First-principles data

compound; space group; method; result
GaAl₄PAs₄; No. 44; rMS-RPBEl; "conventional cell volume 458.3 Å³; number of atoms in the cell 20"
wadeite-type K₂HfSi₃O₉; -; DFT-HSE06; conventional cell volume (30 atoms) 427.2 Å³
Sr₂CaNi₉ intermetallic; No. 160; DFT-PBEsol; conventional cell volume (hexagonal axes, 36 atoms) 526.4 Å³
magnesium zirconium platinum antimonide MgZrPt₂Sb₂; No. 122; DFT-r2SCAN; "conventional cell volume 512.6 Å³; number of formula units Z 4"
tantalum palladium telluride TaPd₅Te₂; No. 139; DFT-r2SCAN; "conventional cell volume 316.3 Å³; number of atoms in the cell 16; volume per atom 19.77 Å³"
magnesium gold gallium selenide Mg₂AuGaSe₄; No. 121; DFT-r2SCAN; "conventional cell volume (Z = 2) 405.4 Å³; volume per atom 25.34 Å³"
rock-salt YS; Fm-3m; DFT-PBEsol; conventional cell volume (Z = 4) 162.7 Å³
MnP-type palladium monosilicide; No. 62; DFT-PBEsol; "conventional cell volume 116.3 Å³; number of atoms in the cell 8"
LaNiZn intermetallic; No. 62; DFT-PBE; conventional cell volume (Z = 4) 239.4 Å³
ordered Al₀.₈Ga₀.₂; No. 87; DFT-r2SCAN; "conventional cell volume 161.3 Å³; number of atoms in the cell 10"
Cd₅OS₄; No. 119; r2SCAN+D3(BJ); "conventional cell volume 456.1 Å³; number of atoms in the cell 20; volume per atom 22.80 Å³"
In₃Ga₃AsP₅; No. 6; DFT-PBEsol; "conventional cell volume 582.5 Å³; number of atoms in the cell 24; volume per atom 24.27 Å³"